DFT results

vdW-DF2 gives Cu3Au-type Ni3Pt a net moment per formula unit of 2.42 μB.